MgSb₂Se₄ [No. 36] | r²SCAN+rVV10 | electric field gradient V_zz at Mg -0.56 ×10²¹ V/m² | EFG asymmetry (Mg) 0.12 | magnitude of C_Q(Mg) 2.72 MHz | highest nuclear quadrupole resonance frequency of magnesium 0.812 MHz